We ran r2SCAN+D3(BJ)-ATM on the S$_{4}$SeSr$_{5}$(100) surface (C2/m) (film thickness 12.3 Å) and found that its conduction band minimum below the vacuum level is 2.31 eV.